{"compound": "orthorhombic Hg2MgTe3", "space_group": "Imm2", "method": "PET-MAD-S 1.6 (machine-learned potential)", "unit-cell volume [Å³]": 419.2, "number of atoms in the cell": 12}
{"compound": "monoclinic Ag2Cs3P2Rb", "space_group": "Pm", "method": "PBEsol", "unit-cell volume [Å³]": 259.9, "number of formula units Z": 1}
{"compound": "Sn5O6", "space_group": "P21/c", "method": "rev-vdW-DF2", "unit-cell volume (22 atoms) [Å³]": 394.2, "volume per atom [Å³]": 17.92}
{"compound": "Rb2PbSn2Se4", "space_group": "C2/m", "method": "PET-OMat-S (machine-learned potential)", "unit-cell volume [Å³]": 617.2, "number of formula units Z": 2}
{"compound": "natrochalcite-type H3Mo2NaNi2O10", "method": "r2SCAN+U", "unit-cell volume (36 atoms) [Å³]": 396.0}
{"compound": "La2ScGaO6", "space_group": "C2/m", "method": "r²SCAN", "unit-cell volume [Å³]": 250.4, "number of formula units Z": 2}
{"compound": "rhombohedral Be2NiZr", "space_group": "R-3m", "method": "r²SCAN", "unit-cell volume (hexagonal axes) [Å³]": 436.7, "number of atoms in the cell": 36}
{"compound": "α-germanium selenide", "method": "rVV10", "unit-cell volume [Å³]": 199.7, "number of atoms in the cell": 8}